Calculated properties

At the r²SCAN+rVV10 level, Ge2SeS (P21) shows a volume of the unit cell of 201.4 Å³ and a number of formula units Z of 2.
According to HSEsol, La7Bi2Br6 (Fm-3m) has a volume of the unit cell of 1897 Å³ and a number of atoms in the cell of 60.